Computed values

Within BLYP, BIn₃P₄ in P4̄3m is found to have a unit cell volume (8 atoms) of 189.1 Å³.
Within DFT (PBEsol), Ba₃BiNa₃Sb₂ in P6̄2m is found to have a unit cell volume of 312.9 Å³ and a number of atoms in the cell of 9.
AuIn₈La₂ in P4/mmm was studied in r2SCAN meta-GGA, where its unit cell volume (11 atoms) equals 287.9 Å³ and its volume per atom equals 26.17 Å³.
silver copper sulfide in Pnma was studied in r2SCAN meta-GGA, where its unit cell volume (12 atoms) equals 213.5 Å³.
Within MS2, jadarite B₃HLiNaO₈Si is found to have a unit cell volume of 591.0 Å³, a number of formula units Z of 4 and a volume per atom of 9.850 Å³.
Mo₂Se₈TaW in Pmm2 was studied in GFN1-xTB (tight binding), where its unit cell volume equals 228.9 Å³ and its number of formula units Z equals 1.
Within HSE06+D3, AlCl₆La in C2 is found to have a unit cell volume (Z = 2) of 467.9 Å³ and a volume per atom of 29.24 Å³.
Au₂Ga₈Rh in C2/m was studied in r2SCAN meta-GGA, where its unit cell volume (22 atoms) equals 386.5 Å³.
CaCd₂O₄Sr in I4/mmm was studied in DFT (PBEsol), where its unit cell volume (16 atoms) equals 239.5 Å³.
Within SCAN, C₂NbSi in P6₃mc is found to have a unit cell volume (8 atoms) of 99.21 Å³.
Br₄Cs₂I₂Te in I4/mmm was studied in HSE06 hybrid DFT, where its unit cell volume (Z = 2) equals 762.9 Å³.
LiBaBr3 in Cmcm was studied in r2SCAN meta-GGA, where its unit cell volume (20 atoms) equals 585.0 Å³.
Within r2SCAN meta-GGA, Ge₄S₃SnTe₂ in I4mm is found to have a unit cell volume of 510.4 Å³, a number of formula units Z of 2 and a volume per atom of 25.52 Å³.
Within PET-OMat-S (machine-learned potential), CoGePt₃Si₃ in Pm is found to have a unit cell volume (8 atoms) of 118.2 Å³.
Within DFT (PBEsol), Ta in Fd-3m is found to have a unit cell volume of 438.2 Å³, a number of atoms in the cell of 24 and a volume per atom of 18.26 Å³.
C10F8 in P21/c was studied in PET-OMat-S+D3(BJ) (machine-learned potential), where its unit cell volume (36 atoms) equals 470.8 Å³ and its volume per atom equals 13.08 Å³.